DFT results

[HSE06] LiMg₁₄InSe₂S₁₄ (P4/mmm): unit cell volume (32 atoms) = 577.3 Å³
[rev-vdW-DF2] PbZrCO (P3m1): unit cell volume (Z = 1) = 75.85 Å³